Within r²SCAN+rVV10, cubic FeCo(110) with an orthorhombic ScAlN2(110) overlayer (remark: this method missed its lab check) is found to have an electronic permittivity of the film along the normal of 5.37.

Within r²SCAN+rVV10, P4/nmm LaOCl(001) on I41/amd Mo2N(001) (remark: carriers leaked into the film; this method missed its lab check) is found to have an electronic permittivity of the film along the normal of 3.95.

cubic TaN(100) with a SiO2(001) (P4_12_12) overlayer was studied in r²SCAN+rVV10 (remark: this method missed its lab check), where its electronic permittivity of the film along the normal equals 2.25.

Within r²SCAN+rVV10, cubic Ir(110) with a cubic LaAlO3(110) (distorted by relaxation) overlayer (remark: this method missed its lab check) is found to have an electronic permittivity of the film along the normal of 4.47.